DD-RSH-CAM, with the vacuum from r2SCAN+rVV10 gives WSI(100) [F-43m] a depth of the valence band maximum below the vacuum level from DD-RSH-CAM of 5.16 eV and a surface EA (DD-RSH-CAM) of 2.92 eV.
DD-RSH-CAM, with the vacuum from r2SCAN+rVV10 gives Hg4Se3S5O28(010) [P1] a depth of the valence band maximum below the vacuum level from DD-RSH-CAM of 11.27 eV and a surface EA (DD-RSH-CAM) of 4.93 eV.